When Sb8Se3 in R-3m is calculated with r2SCAN+rVV10, the elastic constant (C11) is 95.2 GPa, the elastic constant (C12) is 30.1 GPa, the elastic constant (C13) is 26.1 GPa, the elastic constant (C33) is 34.8 GPa, the elastic constant (C44) is 32.5 GPa and the elastic constant (C14) is -17.3 GPa. We ran r2SCAN+rVV10 on yttrium gallium telluride (Y3GaTe6) in Cmc2_1 and found that its elastic constant (C44) is 15.2 GPa, its elastic constant (C55) is 19.9 GPa and its elastic constant (C66) is 19.3 GPa. When the Sr-Au-Al compound SrAuAl6 in P4/mmm is calculated with r2SCAN, the elastic constant (C11) is 140 GPa, the elastic constant (C12) is 20.8 GPa, the elastic constant (C13) is 60.4 GPa, the elastic constant (C33) is 124 GPa, the elastic constant (C44) is 53.2 GPa and the elastic constant (C66) is 36.8 GPa. When CsICl2 in R-3m is calculated with r2SCAN+rVV10, the elastic constant (C11) is 27.4 GPa, the elastic constant (C12) is 10.5 GPa, the elastic constant (C13) is 7.1 GPa, the elastic constant (C33) is 38.3 GPa, the elastic constant (C44) is 7.7 GPa and the elastic constant (C14) is 2.6 GPa. When GdCrTeO6 in P-31c is calculated with r2SCAN+U, the elastic constant (C11) is 293 GPa, the elastic constant (C12) is 131 GPa, the elastic constant (C13) is 105 GPa, the elastic constant (C33) is 194 GPa, the elastic constant (C44) is 81.6 GPa and the elastic constant (C15) is 23.8 GPa. When magnesium hexafluoroantimonate (MgSb2F12) in C2 is calculated with r2SCAN+rVV10, the elastic constant (C46) is -3.0 GPa. We ran r2SCAN on HfZrO4 in P21/c and found that its elastic constant (C44) is 137 GPa, its elastic constant (C55) is 110 GPa, its elastic constant (C66) is 177 GPa, its elastic constant (C15) is 44.8 GPa, its elastic constant (C25) is -18.3 GPa and its elastic constant (C35) is 49.7 GPa. When NiFeNbO4F2 in Pm is calculated with r2SCAN+U, the elastic constant (C11) is 200 GPa, the elastic constant (C12) is 118 GPa, the elastic constant (C13) is 137 GPa, the elastic constant (C22) is 380 GPa, the elastic constant (C23) is 118 GPa and the elastic constant (C33) is 194 GPa. When the Mn-Rh compound Mn2Rh in Cmcm is calculated with r2SCAN, the elastic constant (C44) is 101 GPa, the elastic constant (C55) is 118 GPa and the elastic constant (C66) is 121 GPa. When Ta2Nb3W3 in Immm is calculated with r2SCAN, the elastic constant (C11) is 353 GPa, the elastic constant (C12) is 154 GPa, the elastic constant (C13) is 175 GPa, the elastic constant (C22) is 317 GPa, the elastic constant (C23) is 189 GPa and the elastic constant (C33) is 339 GPa. We ran r2SCAN on hafnium niobium carbide (HfNb2C3) in Immm and found that its elastic constant (C44) is 187 GPa, its elastic constant (C55) is 249 GPa and its elastic constant (C66) is 188 GPa. We ran r2SCAN on alpha-lithium uranyl phosphate in P-1 and found that its elastic constant (C24) is -21.2 GPa, its elastic constant (C25) is 3.5 GPa, its elastic constant (C26) is 4.1 GPa, its elastic constant (C34) is -20.7 GPa, its elastic constant (C35) is 12.8 GPa and its elastic constant (C36) is 3.7 GPa. When C7H9ClN4O4S in P-1 is calculated with r2SCAN+rVV10, the elastic constant (C45) is -2.5 GPa, the elastic constant (C46) is -3.5 GPa and the elastic constant (C56) is 0.0 GPa. We ran r2SCAN+rVV10 on Y3Zr3RuBi2 in P-62m and found that its elastic constant (C11) is 138 GPa, its elastic constant (C12) is 55.1 GPa, its elastic constant (C13) is 58.3 GPa, its elastic constant (C33) is 107 GPa and its elastic constant (C44) is 58.6 GPa. We ran r2SCAN+U on β1-potassium hexafluorouranate(IV) and found that its elastic constant (C11) is 79.4 GPa, its elastic constant (C12) is 38.9 GPa, its elastic constant (C13) is 26.1 GPa, its elastic constant (C33) is 137 GPa and its elastic constant (C44) is 18.9 GPa. When the Ir-Pd-Cu-Sn compound IrPdCuSn in F-43m is calculated with r2SCAN (remark: elastically unstable), the elastic constant (C11) is 144 GPa, the elastic constant (C12) is 219 GPa and the elastic constant (C44) is 91.1 GPa. We ran r2SCAN on La2Ir2Pt2P3 in I-4m2 and found that its elastic constant (C11) is 273 GPa, its elastic constant (C12) is 119 GPa, its elastic constant (C13) is 110 GPa, its elastic constant (C33) is 273 GPa, its elastic constant (C44) is 67.9 GPa and its elastic constant (C66) is 89.9 GPa. When C4H10I3NOPb in P2_12_12_1 is calculated with r2SCAN+rVV10, the elastic constant (C44) is 2.7 GPa, the elastic constant (C55) is 10.0 GPa and the elastic constant (C66) is 2.0 GPa. We ran r2SCAN on the Ti-Ga-Al compound Ti3Ga2Al3 in Pmmm and found that its elastic constant (C11) is 212 GPa, its elastic constant (C12) is 80.0 GPa, its elastic constant (C13) is 72.6 GPa, its elastic constant (C22) is 207 GPa, its elastic constant (C23) is 65.9 GPa and its elastic constant (C33) is 213 GPa. We ran r2SCAN on CsPrMo2O8 in Pccm (remark: elastically unstable) and found that its elastic constant (C11) is 88.1 GPa, its elastic constant (C12) is 30.4 GPa, its elastic constant (C13) is 30.9 GPa, its elastic constant (C22) is 48.0 GPa, its elastic constant (C23) is 18.8 GPa and its elastic constant (C33) is 60.7 GPa. We ran r2SCAN on titanium chromium boride (TiCrB2) in Amm2 and found that its elastic constant (C11) is 615 GPa, its elastic constant (C12) is 133 GPa, its elastic constant (C13) is 76.0 GPa, its elastic constant (C22) is 489 GPa, its elastic constant (C23) is 140 GPa and its elastic constant (C33) is 559 GPa. We ran r2SCAN on La4RuPt in C2/c and found that its elastic constant (C46) is 0.7 GPa. We ran r2SCAN+rVV10 on SbP5 in Cm and found that its elastic constant (C44) is 6.2 GPa, its elastic constant (C55) is 9.9 GPa, its elastic constant (C66) is 46.6 GPa, its elastic constant (C15) is 2.3 GPa, its elastic constant (C25) is 7.1 GPa and its elastic constant (C35) is -3.5 GPa. When yttrium zirconium oxide (Y3ZrO6) in R-3 is calculated with r2SCAN, the elastic constant (C15) is 13.4 GPa.